1. In3AlP4 in P-43m: PBE energy of mixing ΔE_mix (reference states: InP and AlP, both in space group F-43m) 10.84 meV/atom